Computed values

## SrLaSbTe [No. 160], V_{Sb} defect
HSE06 results
(3+/2+) charge transition level above the VBM: 0.23 eV
(3+/2+) charge transition level below the CBM: 0.68 eV

## 4H-silicon carbide [No. 186], complex formed by a substitutional vanadium impurity at the Si site and H in an interstitial position
HSE06 results
(2+/+) charge transition level above the VBM: 0.66 eV
(2+/+) charge transition level below the CBM: 2.48 eV
(+/0) charge transition level above the VBM: 1.24 eV
(+/0) charge transition level below the CBM: 1.90 eV
(0/-) charge transition level above the VBM: 2.29 eV
(0/-) charge transition level below the CBM: 0.85 eV

## stillwellite-type barium borophosphate, Be_{B} defect
HSE06 results
remark: further charges may be stable
(+/0) charge transition level above the VBM: 0.61 eV
(+/0) charge transition level below the CBM: 6.92 eV
(0/-) charge transition level above the VBM: 0.89 eV
(0/-) charge transition level below the CBM: 6.64 eV

## GeAsSe [No. 52], V_{As} defect
r²SCAN+rVV10 with HSE06 band edges results
(2+/+) charge transition level above the VBM: 0.10 eV
(2+/+) charge transition level below the CBM: 2.16 eV
(+/0) charge transition level above the VBM: 0.70 eV
(+/0) charge transition level below the CBM: 1.57 eV
(0/-) charge transition level above the VBM: 0.87 eV
(0/-) charge transition level below the CBM: 1.40 eV

## wurtzite-stannite Cu2CdGeS4 [Pmn21], interstitial H
r²SCAN with HSE06 band edges results
(+/-) charge transition level above the VBM: 1.14 eV
(+/-) charge transition level below the CBM: 0.53 eV

## h-BN [P63/mmc], As on N's site
r²SCAN+rVV10 with HSE06 band edges results
remark: further charges may be stable
(+/0) charge transition level above the VBM: 0.80 eV
(+/0) charge transition level below the CBM: 4.72 eV
(0/-) charge transition level above the VBM: 4.94 eV
(0/-) charge transition level below the CBM: 0.58 eV

## rhombohedral BiAlO₃, Pb_{Bi} defect
HSE06 results
(+/-) charge transition level above the VBM: 1.08 eV
(+/-) charge transition level below the CBM: 3.06 eV

## baddeleyite-type hafnia, N_{O}-V_{O} complex
HSE06 results
remark: the host may rearrange around N_O–v_O(+7); N_O–v_O(+7) may not be converged; N_O–v_O(+6) may not be converged
(7+/6+) charge transition level above the VBM: 0.25 eV
(7+/6+) charge transition level below the CBM: 5.44 eV

## Zn2SnSe4 [I-4], Se on Zn's site, site 2c at 0 0.5 0.25
HSE06 results
(2+/+) charge transition level above the VBM: 0.21 eV
(2+/+) charge transition level below the CBM: 1.56 eV
(+/0) charge transition level above the VBM: 0.57 eV
(+/0) charge transition level below the CBM: 1.20 eV
(0/-) charge transition level above the VBM: 1.56 eV
(0/-) charge transition level below the CBM: 0.21 eV

## NaVO₂F₂ [No. 4], Hᵢ defect
r²SCAN with HSE06 band edges results
remark: further charges may be stable
(+/0) charge transition level above the VBM: 2.61 eV
(+/0) charge transition level below the CBM: 1.25 eV

## La2CuGaSe5 [Cmc21], Cu on Ga's site
r²SCAN+rVV10 with HSE06 band edges results
remark: further charges may be stable
(-/2-) charge transition level above the VBM: 0.76 eV
(-/2-) charge transition level below the CBM: 0.65 eV

## Ba₃Sc(CO₃)F₇ [No. 63], V_{O} defect, at (x, y, z) = (0.1, 0.59, 0.25), Wyckoff 8g
HSE06 results
remark: further charges may be stable
(2+/+) charge transition level above the VBM: 2.69 eV
(2+/+) charge transition level below the CBM: 4.46 eV
(+/0) charge transition level above the VBM: 3.04 eV
(+/0) charge transition level below the CBM: 4.11 eV
(0/-) charge transition level above the VBM: 6.39 eV
(0/-) charge transition level below the CBM: 0.76 eV

## La6MoO12 [R-3], F on O's site, site 18f at 0.04 0.18 0.89
r²SCAN with HSE06 band edges results
remark: further charges may be stable
(+/0) charge transition level above the VBM: 2.66 eV
(+/0) charge transition level below the CBM: 1.06 eV

## MgBe₂Te₃ [No. 9], Li_{Be} defect, Wyckoff site 4a, x = 0.5, y = 0.24, z = 0.99
r²SCAN+rVV10 with HSE06 band edges results
(0/-) charge transition level above the VBM: 0.09 eV
(0/-) charge transition level below the CBM: 2.67 eV

## CdSiAsP [Cc], Tb on Cd's site
r²SCAN with HSE06 band edges results
remark: 4f levels left out
(+/0) charge transition level above the VBM: 1.70 eV
(+/0) charge transition level below the CBM: 0.12 eV

## Ge4Se9 [Pca21], Se vacancy, site 4a at 0.15 0.3 0.09
r²SCAN+rVV10 with HSE06 band edges results
remark: further charges may be stable
(0/-) charge transition level above the VBM: 1.71 eV
(0/-) charge transition level below the CBM: 0.57 eV
(-/2-) charge transition level above the VBM: 1.86 eV
(-/2-) charge transition level below the CBM: 0.41 eV

## wurtzite AlN [P63mc], interstitial W
DD-RSH-CAM results
remark: further charges may be stable
(4+/3+) charge transition level above the VBM: 1.67 eV
(4+/3+) charge transition level below the CBM: 4.80 eV
(3+/2+) charge transition level above the VBM: 2.52 eV
(3+/2+) charge transition level below the CBM: 3.95 eV

## rutile tin dioxide, N_{O}-Ta_{Sn} complex
PBE0 results
(+/0) charge transition level above the VBM: 1.93 eV

## LaPdSbO₆ [No. 149], Fe_{Sb} defect
HSE06 results
remark: further charges may be stable
(+/0) charge transition level above the VBM: 0.43 eV
(+/0) charge transition level below the CBM: 3.12 eV
(0/2-) charge transition level above the VBM: 1.78 eV
(0/2-) charge transition level below the CBM: 1.77 eV

## AgI₃O₈ [No. 30], F_{O} defect, 4c (0.08, 0.25, 0.41)
r²SCAN with HSE06 band edges results
(+/-) charge transition level above the VBM: 1.91 eV
(+/-) charge transition level below the CBM: 1.82 eV

## rhombohedral BTO, Nb_{Ti} defect
HSE06 results
remark: further charges may be stable
(+/0) charge transition level above the VBM: 3.40 eV
(+/0) charge transition level below the CBM: 0.80 eV

## tribarium silicate [No. 140], As_{Si} defect
r²SCAN with HSE06 band edges results
remark: further charges may be stable
(+/-) charge transition level above the VBM: 3.02 eV
(+/-) charge transition level below the CBM: 2.00 eV

## a-Zr₂Al₂O₇, Nb_{Al} defect, avg. over sites
HSE06 results
remark: this method failed its lab check; a learned potential made the glass
(+/-) charge transition level above the VBM: 4.31 eV
(+/-) charge transition level below the CBM: 0.96 eV

## TaOI₂ [No. 12], V_{O} defect
DD-RSH-CAM results
(2+/+) charge transition level above the VBM: 1.25 eV
(2+/+) charge transition level below the CBM: 0.87 eV

## CsRb2CdH5 [I4/mcm], interstitial Cd
HSE06 results
(2+/0) charge transition level above the VBM: 1.95 eV
(2+/0) charge transition level below the CBM: 1.84 eV
(0/-) charge transition level above the VBM: 3.21 eV
(0/-) charge transition level below the CBM: 0.58 eV
(-/2-) charge transition level above the VBM: 3.22 eV
(-/2-) charge transition level below the CBM: 0.57 eV

## Ga₂SiS [No. 122], S_{Ga} defect
HSE06 results
(+/0) charge transition level above the VBM: 0.18 eV
(+/0) charge transition level below the CBM: 1.93 eV
(0/-) charge transition level above the VBM: 0.53 eV
(0/-) charge transition level below the CBM: 1.59 eV

## a-La₂Si₂O₇, Ptᵢ defect, avg. over sites
r²SCAN results
remark: the same calculation in HSE06 failed its lab check; a learned potential made the glass
(2+/0) charge transition level above the VBM: 1.90 eV

## MgGa₂GeN₄ [No. 121], V_{Mg} defect
HSE06 results
(-/2-) charge transition level above the VBM: 1.80 eV
(-/2-) charge transition level below the CBM: 1.63 eV

## pseudowollastonite (calcium metasilicate) [No. 15], V_{O} defect, frac. coords [0.15, 0.15, 0.19], Wyckoff symbol 8f
DD-RSH-CAM results
remark: further charges may be stable
(+/0) charge transition level above the VBM: 4.80 eV
(+/0) charge transition level below the CBM: 4.13 eV

## BaZn₂(PO₄)₂ [No. 14], Al_{Zn} defect, atomic position 4e: 0.09, 0.68, 0.06
DD-RSH-CAM results
(+/-) charge transition level above the VBM: 7.81 eV
(+/-) charge transition level below the CBM: 1.08 eV

## Al₂MoO₆ [No. 136], Mo_{Al} defect
HSE06 results
remark: further charges may be stable
(3+/2+) charge transition level above the VBM: 1.48 eV
(3+/2+) charge transition level below the CBM: 0.73 eV
(2+/+) charge transition level above the VBM: 1.64 eV
(2+/+) charge transition level below the CBM: 0.57 eV

## BaTaF₇ [No. 205], Fᵢ defect
HSE06 results
(+/0) charge transition level above the VBM: 1.67 eV
(+/0) charge transition level below the CBM: 6.39 eV
(0/-) charge transition level above the VBM: 2.29 eV
(0/-) charge transition level below the CBM: 5.78 eV